Computed values

titanium tungsten vanadium germanide TiWV2Ge2 (space group P4mm, #99); SCAN; formation enthalpy: -0.39 eV atom⁻¹
C12H16FNO4 (space group P-1, #2); r²SCAN+rVV10; formation enthalpy: -0.36 eV atom⁻¹
C10H8Er2N4O14S (space group C2/c, #15); r²SCAN+rVV10; formation enthalpy: -1.20 eV atom⁻¹
zinc zirconium titanium nitride Zn16Zr15TiN32 (space group Pm, #6); r²SCAN; formation enthalpy: -1.07 eV atom⁻¹
strontium tin oxide SrSnO (space group P2_1/m, #11); r²SCAN; formation enthalpy: -1.92 eV atom⁻¹
Cu3AgPO2 (space group P1); r²SCAN+rVV10; formation enthalpy: -0.78 eV atom⁻¹
Pt-Au-Sn compound PtAu2Sn4 (space group C2/m, #12); r²SCAN; formation enthalpy: -0.21 eV atom⁻¹
titanium tantalum carbide Ti5TaC3 (space group C2/m, #12); r²SCAN; formation enthalpy: -0.73 eV atom⁻¹